Calculated properties

PSbSr3 (Pnma, orthorhombic) by r2SCAN+rVV10 and r2SCAN => average ħω_LO 18 meV
O10Sc2Se3 (P2_1/c, monoclinic) by DFT-r2SCAN => valence-band separation Ev1 − Ev2 0.00 eV